Ca2Ge3O8 in C2/m
functional: HSE06 hybrid DFT
unit cell volume: 302.1 Å³
number of formula units Z: 2

CaY2BiPo2 in P-3m1
functional: r²SCAN+rVV10
unit cell volume: 193.0 Å³
number of formula units Z: 1
volume per atom: 32.17 Å³

RbK2SbF6 in R3
functional: r2SCAN meta-GGA
unit cell volume (hexagonal axes, Z = 3): 578.4 Å³

AgCu5Al2 in Amm2
functional: SevenNet-l3i5 (machine-learned potential)
unit cell volume (Z = 2): 212.2 Å³
volume per atom: 13.26 Å³

Po3Bi2 in R-3m
functional: PET-MAD-S 1.6+D3(BJ) (machine-learned potential)
unit cell volume (hexagonal axes): 537.8 Å³
number of formula units Z: 3

Pd5Pb in R32
functional: SCAN+rVV10
unit cell volume (hexagonal axes): 286.0 Å³
number of formula units Z: 3
volume per atom: 15.89 Å³

WRu2Si in P4/mmm
functional: BEEF-vdW
unit cell volume: 55.18 Å³
number of atoms in the cell: 4
volume per atom: 13.80 Å³

V2TlS2 in I4/mmm
functional: DFT (PBEsol)
unit cell volume (Z = 2): 182.5 Å³
volume per atom: 18.25 Å³

orthoferrite ytterbium ferrite in Pnma
functional: DFT (PBEsol)
unit cell volume: 204.6 Å³
number of formula units Z: 4

Er2SbSe in R-3m
functional: DFT (PBEsol)
unit cell volume (hexagonal axes): 319.0 Å³
number of atoms in the cell: 12

InP in P4/nmm
functional: r²SCAN+rVV10
unit cell volume (4 atoms): 88.74 Å³
volume per atom: 22.19 Å³

Nb3CrN4 in Imm2
functional: PET-MAD-S 1.6 (machine-learned potential)
unit cell volume (16 atoms): 164.0 Å³
volume per atom: 10.25 Å³

K2YAgBr6 in Fm-3m
functional: DFT (PBE)
unit cell volume: 1427 Å³
number of formula units Z: 4

Zr2TiCo3Cu6 in Fmmm
functional: PET-OMat-S (machine-learned potential)
unit cell volume (48 atoms): 636.9 Å³
volume per atom: 13.27 Å³

Li2MgPbSe4 in I-4
functional: DFT-LDA
unit cell volume (Z = 2): 400.3 Å³

B19 VPt
functional: DFT-LDA
unit cell volume: 53.87 Å³
number of atoms in the cell: 4

paraguanajuatite (bismuth selenide)
functional: r²SCAN+D3(BJ)
unit cell volume (hexagonal axes): 435.0 Å³
number of atoms in the cell: 15

BaCuTeF in P4/nmm
functional: DFT-LDA
unit cell volume (8 atoms): 170.0 Å³

In3GaTe4I4 in P1
functional: rVV10
unit cell volume: 462.3 Å³
number of formula units Z: 1
volume per atom: 38.53 Å³

LaScAl2O6 in P-3m1
functional: MACE-MPA-0 (machine-learned potential)
unit cell volume (Z = 1): 120.1 Å³

La2HfPd9 in P4/mmm
functional: r2SCAN meta-GGA
unit cell volume (Z = 1): 211.1 Å³

Ba3Nb2O8 in C2/m
functional: r2SCAN meta-GGA
unit cell volume: 420.9 Å³
number of formula units Z: 2
volume per atom: 16.19 Å³

MnPtAl in P63/mmc
functional: r2SCAN meta-GGA
unit cell volume (Z = 2): 89.34 Å³
volume per atom: 14.89 Å³

LiCdPSe4 in I-4
functional: r2SCAN meta-GGA
unit cell volume (14 atoms): 380.9 Å³
volume per atom: 27.21 Å³